Simulation summary

- InAgS2 (Pna21, #33): PET-MAD-S 1.6 (machine-learned potential) cell volume (16 atoms) 394.5 Å³
- Cs3KH4 (Cmmm): r²SCAN+rVV10 cell volume 462.7 Å³, number of formula units Z 2
- O2-CoLiO2: LDA+U cell volume 62.50 Å³, number of formula units Z 2
- TiAu2F6 (P-31m, #162): MS2 cell volume 123.1 Å³, number of atoms in the cell 9
- Mg2SO (P4/mmm, #123): MACE-MPA-0 (machine-learned potential) cell volume (Z = 1) 55.47 Å³
- Au2PdI2Cl2 (P-1, #2): r²SCAN+rVV10 cell volume 192.2 Å³, number of formula units Z 1
- Al16ScSb15O48 (R3, #146): optB86b-vdW cell volume (hexagonal axes) 3350 Å³, number of atoms in the cell 240
- NbLaBaO5 (Pna21, #33): r2SCAN cell volume 467.5 Å³, number of formula units Z 4, volume per atom 14.61 Å³
- ordered Sc0.5Ga0.5N (R-3m, #166): r2SCAN cell volume (hexagonal axes) 124.4 Å³, number of atoms in the cell 12
- LaMoMnSi2 (I-4m2): r2SCAN cell volume (10 atoms) 186.7 Å³
- SnGa4Sb2S (Fmm2, #42): PBE0 cell volume 2601 Å³, number of atoms in the cell 96
- Al7Sr (Fm-3m, #225): r2SCAN cell volume 609.9 Å³, number of atoms in the cell 32, volume per atom 19.06 Å³
- MoGeO4 (Pmmm, #47): r2SCAN cell volume 125.2 Å³, number of formula units Z 2
- Al4GaN2As3 (I-4m2, #119): r2SCAN cell volume 343.3 Å³, number of formula units Z 2, volume per atom 17.16 Å³
- SnCdLiNaS3Se (P1, #1): PBEsol cell volume 200.9 Å³, number of formula units Z 1
- C4Cl6 (C2/m, #12): r²SCAN+D3(BJ) (remark: doubtful) cell volume (Z = 2) 509.8 Å³, volume per atom 25.49 Å³